| Formula | Symmetry | Method | Result |
|---|---|---|---|
| monoclinic PtTa2Se4S2 | C2/m | r2SCAN+rVV10 | energy above the convex hull 26 meV atom⁻¹; cohesive energy of the solid 5.26 eV per atom; density of states at the Fermi energy 0.13 per eV per atom; band value of the electronic specific heat coefficient 2.79 mJ/(mol K²); crystallographic density D_x 8.04 g/cm³; formation energy per atom including spin-orbit coupling -0.834 eV per atom |
| YCoSn | Pnma | DFT (r2SCAN) | energy above the convex hull 66 meV atom⁻¹; cohesive energy of the solid 4.54 eV per atom; density of states at the Fermi energy 0.53 per eV per atom; band value of the electronic specific heat coefficient 3.75 mJ/(mol K²); crystallographic density D_x 7.00 g/cm³; formation energy per atom including spin-orbit coupling -0.504 eV per atom |
| rhombohedral potassium cerium titanium sulfide (K3Ce3TiS8) | R-3m | r2SCAN+rVV10 | energy above the convex hull 63 meV atom⁻¹; cohesive energy of the solid 4.99 eV per atom; density of states at the Fermi energy 0.53 per eV per atom; band value of the electronic specific heat coefficient 18.8 mJ/(mol K²); crystallographic density D_x 3.33 g/cm³ |
| orthorhombic W2Ce2N5H | Amm2 | DFT (r2SCAN) | energy above the convex hull 0.0 meV atom⁻¹; cohesive energy of the solid 6.11 eV per atom; density of states at the Fermi energy 0.62 per eV per atom; band value of the electronic specific heat coefficient 14.5 mJ/(mol K²); crystallographic density D_x 9.89 g/cm³; formation energy per atom including spin-orbit coupling -1.088 eV per atom |
| cubic La-Au-Bi compound LaAu2Bi | Fm-3m | r2SCAN+rVV10 | energy above the convex hull 91 meV atom⁻¹; cohesive energy of the solid 4.31 eV per atom; density of states at the Fermi energy 0.36 per eV per atom; band value of the electronic specific heat coefficient 3.44 mJ/(mol K²); crystallographic density D_x 12.65 g/cm³; formation energy per atom including spin-orbit coupling -0.681 eV per atom |
| Cu2AuZn2 | P4/mbm | DFT (r2SCAN) | energy above the convex hull 67 meV atom⁻¹; cohesive energy of the solid 2.91 eV per atom; density of states at the Fermi energy 0.25 per eV per atom; band value of the electronic specific heat coefficient 3.00 mJ/(mol K²); crystallographic density D_x 11.08 g/cm³; formation energy per atom including spin-orbit coupling -0.082 eV per atom |
| orthorhombic PdIr2Mg3Y2La | Amm2 | DFT (r2SCAN) | energy above the convex hull 3 meV atom⁻¹; cohesive energy of the solid 4.65 eV per atom; density of states at the Fermi energy 0.58 per eV per atom; band value of the electronic specific heat coefficient 12.24 mJ/(mol K²); crystallographic density D_x 7.58 g/cm³; formation energy per atom including spin-orbit coupling -0.678 eV per atom |
| monoclinic Co-Pt-Cu compound CoPt8Cu2 | C2/m | DFT (r2SCAN) | energy above the convex hull 32 meV atom⁻¹; cohesive energy of the solid 5.38 eV per atom; density of states at the Fermi energy 0.81 per eV per atom; band value of the electronic specific heat coefficient 20.9 mJ/(mol K²); crystallographic density D_x 18.32 g/cm³; formation energy per atom including spin-orbit coupling -0.100 eV per atom |
| Pu3Br3Cl4 | I-43d | r2SCAN+U | energy above the convex hull 0.0 meV atom⁻¹; density of states at the Fermi energy 1.21 per eV per atom; band value of the electronic specific heat coefficient 28.6 mJ/(mol K²); crystallographic density D_x 6.56 g/cm³; electronic density of states N(E_F) with SO coupling 1.28 per eV per atom |
| cubic Hf-Fe-Rh-Sn compound HfFeRhSn | F-43m | DFT (r2SCAN) | energy above the convex hull 76 meV atom⁻¹; cohesive energy of the solid 5.44 eV per atom; density of states at the Fermi energy 0.36 per eV per atom; band value of the electronic specific heat coefficient 3.36 mJ/(mol K²); crystallographic density D_x 11.69 g/cm³; formation energy per atom including spin-orbit coupling -0.505 eV per atom |
| monoclinic hafnium cobalt silicide (HfCo3Si2) | C2/m | DFT (r2SCAN) | energy above the convex hull 39 meV atom⁻¹; cohesive energy of the solid 5.55 eV per atom; density of states at the Fermi energy 0.41 per eV per atom; band value of the electronic specific heat coefficient 5.76 mJ/(mol K²); crystallographic density D_x 9.02 g/cm³; formation energy per atom including spin-orbit coupling -0.567 eV per atom |
| cubic barium zirconium niobium oxide (Ba2ZrNbO6) | Fm-3m | DFT (r2SCAN) | energy above the convex hull 19 meV atom⁻¹; cohesive energy of the solid 6.66 eV per atom; density of states at the Fermi energy 0.23 per eV per atom; band value of the electronic specific heat coefficient 5.3 mJ/(mol K²); crystallographic density D_x 6.44 g/cm³ |
| Ti4MnCo3 | P4/mmm | DFT (r2SCAN) | energy above the convex hull 0.0 meV atom⁻¹; cohesive energy of the solid 4.87 eV per atom; density of states at the Fermi energy 0.46 per eV per atom; band value of the electronic specific heat coefficient 8.72 mJ/(mol K²); crystallographic density D_x 6.66 g/cm³ |
| SrAu3Be | P4/nmm | DFT (r2SCAN) | energy above the convex hull 8 meV atom⁻¹; cohesive energy of the solid 3.70 eV per atom; density of states at the Fermi energy 0.31 per eV per atom; band value of the electronic specific heat coefficient 3.65 mJ/(mol K²); crystallographic density D_x 11.4 g/cm³; formation energy per atom including spin-orbit coupling -0.523 eV per atom |
| orthorhombic Sr-Rh-Pd compound Sr6RhPd | Amm2 | r2SCAN+rVV10 | energy above the convex hull 17 meV atom⁻¹; cohesive energy of the solid 2.98 eV per atom; density of states at the Fermi energy 0.57 per eV per atom; band value of the electronic specific heat coefficient 10.80 mJ/(mol K²); crystallographic density D_x 4.06 g/cm³ |
| MgZr4Au5 | P4/mmm | DFT (r2SCAN) | energy above the convex hull 69 meV atom⁻¹; cohesive energy of the solid 4.71 eV per atom; density of states at the Fermi energy 0.72 per eV per atom; band value of the electronic specific heat coefficient 16.9 mJ/(mol K²); crystallographic density D_x 11.83 g/cm³ |